Within r2SCAN+rVV10, Na<sub>14</sub>Mg<sub>2</sub>Te<sub>9</sub> (P-3) is found to have an E<sub>form</sub> of -1.09 eV/atom. Ti3Cu3Sb4 (R-3m) was studied in r2SCAN+rVV10, where its E<sub>form</sub> equals -0.33 eV/atom.